Simulation summary

Formula & Space group & System & experimental value & Theory & Remark & Result \\
\hline
Mn2TaGa & P4/mmm, No. 123 & - & - & r²SCAN & - & imaginary part of the dielectric constant due to interband transitions at 3 eV 22; imaginary part of the dielectric constant due to interband transitions at 5 eV 12 \\
Cs3BAs2 & C2/c, No. 15 & CB electrons & - & HSE06+SOC & - & largest ratio of power factor to scattering time at room temperature 10 ×10¹⁰ W/(m K² s); largest ratio of power factor to scattering time at 600 K 26 ×10¹⁰ W/(m K² s); largest ratio of power factor to scattering time at 900 K 34 ×10¹⁰ W/(m K² s) \\
Y2CuZnAs2O2 & P-4m2, No. 115 & +0.8% (110) biaxial strain & - & vdW-DF3-opt2 & - & DOS within ~0.2 eV of EF 0.187 states/eV per atom \\
Li2Nb4O11 & C2/m, No. 12 & - & - & r2SCAN+rVV10 & - & exfoliation energy 21.6 meV Å⁻²; E_exf per atom 38 meV/atom; rigid-layer exfoliation energy 41.2 meV Å⁻²; monolayer ionization energy 7.12 eV \\
SnS2 & R-3m & Sn on S's site, site 6c at 0 0 0.36 & - & r2SCAN+rVV10 with HSE06 band edges & further charges may be stable & zero-phonon line (ZPL) for hole capture at q = 0 1.74 eV; Franck-Condon shift dFC for capture of a hole by a center of charge 0 0.54 eV; mean phonon energy Eph for capture of a hole by the 0 charge state 21 meV; classical nonradiative hole-trapping barrier (defect charge 0 before capture) 0.68 eV; emission peak energy for radiative hole capture in charge state 0 1.20 eV; PL FWHM (300 K, hole capture, initial charge 0) 0.40 eV \\
olivine-type LiInSiO4 & - & - & - & r²SCAN & - & formation energy relative to the convex hull 0.0 meV/atom; cohesive energy of the solid 5.36 eV atom⁻¹; mass density 4.60 g cm⁻³ \\
L12 TiRh3 & - & - & - & PBEsol & - & wavenumber of the lowest-lying optical phonon at the Brillouin zone centre (negative if imaginary) 171.6 cm⁻¹; λ 0.385; average distance an electron travels between collisions at room temperature 7.220 nm \\
spinel Y2MgSe4 & - & - & - & r2SCAN+rVV10 & - & formation energy per atom -1.98 eV atom⁻¹ \\
Sr2PtAg & P4/mmm, No. 123 & - & - & r²SCAN & - & V/N 26.9 Å^3/atom \\
laurionite-type Sr(OH)I & - & - & - & r2SCAN shifted to the HSE06 gap & - & refractive index at 589 nm for light polarized along a 1.92; refractive index nb at 589 nm 1.94; index of refraction for c-polarized light (589 nm) 1.89 \\
Ba5Ge2N6 & C2/c, No. 15 & - & - & r²SCAN & - & effective mass of holes at an angle of 11° to [10−1] 3.0 m₀; hole effective mass along [010] 5.1 m₀; effective mass of holes at an angle of 6° to [101] 5.8 m₀ \\
Ge2Sb2Te5(0001) (P-3m1)/PbF2(111) (Fm-3m) interface & - & - & - & r2SCAN+rVV10 with HSE06 band edges & - & valence band step from PbF2 to Ge2Sb2Te5 2.97 eV; conduction band step from PbF2 to Ge2Sb2Te5 -2.13 eV \\
TaNbCu3Al3 & P4mm, No. 99 & (001) in-plane biaxial strain of +3%, no out-of-plane cell relaxation & - & mBEEF & - & DOS within ~0.2 eV of EF 0.530 states/eV per atom \\
Sr4SbS2 & Cmcm, No. 63 & - & - & HSE06 & - & theoretical minimum direct band gap 0.70 eV; theoretical Eg (with SOC) 0.65 eV \\
CuAlTe2 & P-4m2, No. 115 & - & - & r²SCAN & - & net magnetization 0.00 Bohr magnetons per atom \\
Mg4VO5 & I4/mmm, No. 139 & - & - & r²SCAN & - & mass density 4.01 g cm⁻³; energy relative to competing phases 18 meV/atom; cohesive energy of the solid 5.38 eV atom⁻¹ \\
HgCd2O3 & C2/m, No. 12 & - & - & r²SCAN & - & mass density 8.89 g cm⁻³; energy relative to competing phases 6 meV/atom; cohesive energy of the solid 2.84 eV atom⁻¹ \\
CdClI & - & two-dimensional crystal & - & LDA & - & ionisation energy 6.29 eV \\
4H-SiC & - & substitutional fluorine on the carbon site neighboring substitutional phosphorus on the carbon site & - & r²SCAN & F_C–P_C(+4) may not be converged & binding energy (energy released on pairing) for (F(C)-P(C)) (q = +4) formed from F(C) (q = +3) + P(C) (q = +1) -1.16 eV \\
Cd4Zn2Se2Te3S & P1 & -1% biaxial strain in the (100) plane & - & HSE06 & without LO-TO splitting & ω_max(Γ) 282 cm⁻¹ \\
LuVPO & Pmma, No. 51 & - & - & PBEsol+DMFT & - & largest long-lived d-shell local moment in the paramagnetic state 2.819 Bohr magnetons; maximum equal-time d-shell moment 2.999 Bohr magnetons \\
Nd2Mo2O7 & I41/a, No. 88 & - & - & r2SCAN+U & - & C16 0.1 GPa \\
MgCaTe2 & P4/mmm, No. 123 & - & - & r²SCAN & - & CBM effective mass 0.22 m₀ \\
BaMgF4 & Cmcm, No. 63 & - & BaMgF4 (Cmc21): refractive index = 1.4529 (single crystal, at 480.125 nm, least principal value, 295 K) & r²SCAN & has imaginary modes & electronic contribution to the dielectric constant 2.26; optical index n 1.50; linear birefringence 0.026; sub-gap reflectivity R 0.040; electronic polarisability 6.02 Å³ per formula unit; ωLO,max 611 cm⁻¹ \\